DFT results

Formula  Space group  Method  Cell volume per atom [A^3/atom]
Zr2Ti2Fe2As3  Ima2  SevenNet-l3i5 (machine-learned potential)  16
Ru3NiAl6  Amm2  DFT-PBEsol  13